First-principles data

triclinic Ag₆Al₂Mg₃ (P-1, No. 2) by DFT (r2SCAN) → energy above hull 67 meV/atom, cohesive energy 2.78 eV/atom, states at Fermi level 0.25 per eV per atom, unenhanced Sommerfeld coefficient 6.4 mJ/(mol K²), density 6.59 g/cm³
Zr4CoGa (P4/mcc) by DFT (r2SCAN) → energy above hull 51 meV/atom, cohesive energy 5.37 eV/atom, states at Fermi level 1.02 per eV per atom, unenhanced Sommerfeld coefficient 14.40 mJ/(mol K²), density 7.02 g/cm³
MoRu5 (Cmmm) by PBEsol+DMFT → electronic heat capacity coefficient γ 18.882 mJ/(mol K²)
CaPtH6 (F-43m) by r²SCAN, harmonic → ratio of the lowest phonon gap's upper edge to its lower (1 if there is no gap) by r2SCAN 1.64, zero-point energy by r2SCAN 169.2 meV per atom, vibrational entropy at 298 K by r2SCAN 106.4 J/(mol K)
monoclinic Au₂Bi₂Sr₃ (C2/m, No. 12) by r²SCAN+rVV10 → energy above hull 56 meV/atom, cohesive energy 3.53 eV/atom, states at Fermi level 0.40 per eV per atom, unenhanced Sommerfeld coefficient 6.65 mJ/(mol K²), density 8.21 g/cm³, formation energy with spin-orbit coupling -0.870 eV/atom
hexagonal GaNi₂Y (P6₃/mmc, No. 194) by PBEsol+DMFT → electronic heat capacity coefficient γ 5.972 mJ/(mol K²)
tetragonal AuLa₂Si₃Zn₄ (P-4m2, No. 115) by DFT (r2SCAN) → energy above hull 49 meV/atom, cohesive energy 3.65 eV/atom, states at Fermi level 0.22 per eV per atom, unenhanced Sommerfeld coefficient 5.3 mJ/(mol K²), density 7.18 g/cm³, formation energy with spin-orbit coupling -0.536 eV/atom
tetragonal DyNi₂P₂(100) slab (I4/mmm, No. 139), thickness t = 3.8 Å by PBEsol+DMFT → electronic heat capacity coefficient γ 5.910 mJ/(mol K²)
monoclinic Au₇Ge₄La₃ (C2/m, No. 12) by DFT (r2SCAN) → energy above hull 30 meV/atom, cohesive energy 4.32 eV/atom, states at Fermi level 0.35 per eV per atom, unenhanced Sommerfeld coefficient 11.8 mJ/(mol K²), density 11.79 g/cm³, formation energy with spin-orbit coupling -0.673 eV/atom
hexagonal Pr₃Sb₅Ti (P6₃/mcm, No. 193) by r²SCAN+rVV10 (remark: 4f levels left out) → energy above hull 25 meV/atom, states at Fermi level 0.35 per eV per atom, unenhanced Sommerfeld coefficient 7.47 mJ/(mol K²), density 7.38 g/cm³, formation energy with spin-orbit coupling -1.092 eV/atom
orthorhombic GaSiSr₂ (Amm2, No. 38) by DFT (r2SCAN) → energy above hull 3 meV/atom, cohesive energy 3.31 eV/atom, states at Fermi level 0.37 per eV per atom, unenhanced Sommerfeld coefficient 3.52 mJ/(mol K²), density 3.85 g/cm³
trigonal Fe₂Si (diiron silicide) (P-3m1, No. 164), (11-20) surface, thickness t = 3.9 Å by PBEsol+DMFT → electronic heat capacity coefficient γ 86.25 mJ/(mol K²)
Ta3MoN2 (P3m1), -1.5% biaxial strain in the (0001) plane by PBEsol+DMFT → electronic heat capacity coefficient γ 7.290 mJ/(mol K²)
PdGe (F-43m) by PBEsol+DMFT → electronic heat capacity coefficient γ 2.134 mJ/(mol K²)
triclinic Br₈MnRbSn₂ (P-1, No. 2) by r²SCAN+U+rVV10 → energy above hull 124 meV/atom, states at Fermi level 0.16 per eV per atom, unenhanced Sommerfeld coefficient 4.6 mJ/(mol K²), density 4.31 g/cm³, formation energy with spin-orbit coupling -1.021 eV/atom
CoRu2B2 (P4/mbm) by DFT (r2SCAN) → energy above hull 103 meV/atom, cohesive energy 6.12 eV/atom, states at Fermi level 0.52 per eV per atom, unenhanced Sommerfeld coefficient 6.15 mJ/(mol K²), density 9.75 g/cm³